Compound	Space group	Case	Method	Remark	Result
DyPt₂Si	No. 62	-	r²SCAN	-	plasma energy 2.8 eV; root mean square Fermi speed 0.37 ×10⁶ m/s; states of both spins at Fermi level 0.39 per eV per atom; electron phonon coupling lambda 0.48; transport electron phonon coupling 0.50; phonon energy below which half of the transport coupling lies 9.6 meV
TlPuSbO₆	No. 8	-	r²SCAN	-	energy above hull 135 meV/atom; cohesive energy 4.66 eV/atom; density 7.09 g/cm³; formation energy with spin-orbit coupling -1.915 eV/atom
ordered CoGa₀.₈Al₀.₂	No. 123	uniaxial strain ε = -1.5% along [110]	r²SCAN	doubtful: the average over energy may be far from the value at the Fermi level itself, and can even change the other way	density of states within about 0.2 eV of the Fermi level 0.540 states/eV per atom
SrScRuO₆	No. 149	temperature: 300 K	r²SCAN	metallic, and in good metals electrons carry most of the heat; the lattice part leaves out scattering by electrons, so may be too high	lattice thermal conductivity (a) 2.5 W/(m K); lattice thermal conductivity (b) 2.5 W/(m K); lattice thermal conductivity (c) 1.7 W/(m K)
Al₂(Se₂O₅)(SeO₃)₂	No. 7	temperature: 600 K	r²SCAN	-	cubic forces at classical thermal displacements percent of harmonic 20; four phonon percent of heat carrying phonons scattering 16; tunnelling percent of conductivity 37
ZnAu₂F₁₂	No. 15	-	r²SCAN	-	energy above hull 0.0 meV/atom; cohesive energy 2.60 eV/atom; density 5.82 g/cm³; formation energy with spin-orbit coupling -1.377 eV/atom
Mn₃Pd₄Sn	No. 139	-	r²SCAN	-	colour CIELAB (L*) 79; colour CIELAB (a*) -1; colour CIELAB (b*) 1; colour CIELAB (C*) 1
GdAu₂Si₂	No. 139	(101) surface, terminated by half a plane of Gd, with Au beneath	r²SCAN	-	outer atoms move out from slab middle (Gd) -0.35 Å
NiPd2	P-3m1	-	r2SCAN+rVV10	-	energy above competing phases 8 meV/atom; states at Fermi level 0.54 per eV per atom
amorphous Al₂O₃-HfO₂ (47.1 mol% Al₂O₃, balance HfO₂)	-	-	r2SCAN+rVV10	a learned potential made the glass; this method failed its lab check; its conductivities tend to be low	Allen-Feldman thermal conductivity at 300 K 0.961 W/(m K); thermal diffusivity at 300 K 0.381 mm²/s
KLa₂NbO₆	No. 12	-1% biaxial strain parallel to (001)	HSE	-	calculated smallest direct gap 5.297 eV; energy relative to the unstrained cell 2.005 meV/atom; mean in-plane stress, positive in tension -2.069 GPa
NaNb₁₃O₃₃	No. 12	-	r²SCAN	-	density 4.40 g/cm³
Sm₂Co₃Ga₉	No. 63	-	r²SCAN	-	bulk modulus 119 GPa
Ti₃TaO₈	No. 3	-	r²SCAN	-	cohesive energy with spin-orbit coupling 6.92 eV/atom
amorphous La60Ti35Si5 oxide	-	-	r2SCAN+rVV10	a learned potential made the glass	density 5.48 g/cm³
Tl₂TeO₂F₄	No. 12	-	r2SCAN+rVV10 shifted to the HSE06 gap	-	onset of direct absorption at 1 per μm 4.38 eV; calculated onset above band gap 0.32 eV; onset of direct absorption at 10 per μm 4.46 eV; direct absorption at 589 nm 0.00 per μm; efficiency of an ideal solar cell 0.5 μm thick by direct absorption 0.0 %